Calculated properties

Q: What does r2SCAN give for rhombohedral double perovskite Sr₂CrOsO₆?
A: The unit cell volume (hexagonal axes) is 355.8 Å³ and the number of atoms in the cell is 30.